DFT results

| Compound | Space group | Method | Remark | Result |
|---|---|---|---|---|
| CeCaNa2Se4 | P2/m | r²SCAN+rVV10 | - | bulk modulus K 39 GPa |
| delafossite copper scandium oxide | R-3m | PBEsol | - | minimum optical phonon frequency ω_min at the Γ point (imaginary modes negative) -195.0 cm⁻¹ |
| Sr3Mg9Ag2 | Immm | r2SCAN | - | Bader volume averaged over Sr sites 23.3 Å^3; Bader volume averaged over Mg sites 23.2 Å^3; Bader volume averaged over Ag sites 54.6 Å^3 |
| Au3PtPd8 | P-1 | r2SCAN | - | E_f -0.05 eV/atom |
| SnIrY | Pnma | r2SCAN | - | one-dimensional rms displacement of Y atoms at 298 K 0.086 Å; one-dimensional rms displacement of Ir atoms at 298 K 0.083 Å; one-dimensional rms displacement of Sn atoms at 298 K 0.081 Å |
| Sn2SeS3 | Cm | r²SCAN+rVV10 | - | centre of gravity of the occupied S 3p states with respect to the top of the valence band -2.12 eV |
| YYbGe2O7 | C2 | r²SCAN shifted to the HSE06 gap | - | threshold energy for direct absorption of 1 per micrometer 5.21 eV; calculated blueshift of the absorption onset from the bandgap 0.10 eV; threshold energy for direct absorption of 10 per micrometer 9.53 eV; direct contribution to the absorption coefficient at 589 nm 0.00 per μm; ideal PCE at 0.5 μm absorber thickness (direct transitions only) 0.0 % |
| ZnNpF6·3H2O | C2/c | r2SCAN | - | V/N 9.7 Å³/atom |
| AuRhGd2 | Amm2 | r2SCAN | - | calculated energy band gap 0.00 eV |
| amorphous Al2O3 with an Ir3Mg metal gate | - | r²SCAN with HSE06 band edges | a learned potential made the glass; doubtful | p-type Schottky barrier 4.49 eV |
| PdNb2Ti3 | P4/mmm | PET-MAD-S 1.6 (machine-learned potential) | - | V/N 16.8 Å³/atom |
| K(110) on ζ-Fe2N-structured W2C(111) | - | r²SCAN+rVV10 | - | W_sep 1.25 J/m2; Wad (capped at 2γ_metal) 0.26 J/m2; contact angle (CA) 0 deg; vertical distance across the interface 1.92 Å |